First-principles data

Within SevenNet-0 (machine-learned potential), monoclinic In4AlBi3Sb2 (C2) is found to have a formation energy of -0.03 eV per atom. Within r²SCAN, Au$_2$LaSiZn (I-4m2) is found to have a formation energy of -0.64 eV per atom. Within HSE, I$_2$OSn$_2$ (C2/m) is found to have a formation energy of -0.80 eV per atom. Al$_2$FeRh (P4/mmm) was studied in r²SCAN, where its formation energy equals -0.67 eV per atom. MgZn2Be2Te5 (C2) was studied in r²SCAN+rVV10, where its formation energy equals -0.58 eV per atom. In experiments on Np2O7Rb2 (phase not stated), the formation enthalpy is -2914 kJ/mol (298.15 K). Np$_2$O$_7$Rb$_2$ (Imma) was studied in r²SCAN+U, where its formation energy equals -2.80 eV per atom. Within PET-OMat-S (machine-learned potential), Ca$_2$SrTe$_3$ (P-3m1) is found to have a formation energy of -1.68 eV per atom. As measured, HfB2 (P6/mmm) has a formation enthalpy of -334.7 kJ/mol (hexagonal, 298 K). Within r²SCANh, AlB2-type hafnium diboride is found to have a formation energy of -1.09 eV per atom.